Calculated properties

When NaCoAs (P4/nmm) is calculated with r2SCAN, the shear modulus is 31 GPa and the Young's modulus is 76 GPa.